With MACE-MPA-0 (machine-learned potential), we obtain for tetragonal HfRh2Co [#123] a unit-cell volume (Z = 1) of 58.96 Å³.

With HSE06, we obtain for Bi3O4Cl [C2/c] a unit cell volume of 619.8 Å³ and a number of atoms in the cell of 32.